ZnCoAlO4 (zinc cobalt aluminum oxide) in Imma, temperature: 300, mass of: Co, mass: 69.7 by Boltzmann equation in the hybrid HSE06, with Co's mass set to 69.7 → off-diagonal share of the phonon thermal conductivity at 300 K in an HSE06 BTE calculation with the mass of one atomic species changed 0.69 %, Γ_4ph/Γ_total of heat-carrying modes (300 K, BTE, HSE06, modified mass for one element) 2.8 %, median mean free path for heat conduction at 300 K from the phonon Boltzmann equation with HSE06 and a modified mass for one element 176.8 nm, a-axis lattice thermal conductivity at 300 K (BTE, HSE06, atomic mass of one element modified) 42.42 W/mK, BTE-calculated LTC along the b axis at 300 K using the HSE06 hybrid functional with one element assigned a different mass 48.98 W/mK, c-axis lattice thermal conductivity κl at T = 300 K from Boltzmann transport with the HSE06 hybrid functional and a modified mass for one element 42.93 W/mK